DFT results

[PBEsol+DMFT] TiTaFeCo (F-43m): electronic heat capacity coefficient = 25.888 mJ/(mol K²)
[r2SCAN] HfV2B6 (P6/mmm): formation energy relative to the convex hull = 72 meV per atom, cohesive energy per atom = 6.67 eV per atom, DOS at the Fermi level = 0.33 per eV per atom, γ_bare = 7.11 mJ/(mol K²), density = 7.47 g/cc, energy of formation including the spin-orbit interaction = -0.801 eV per atom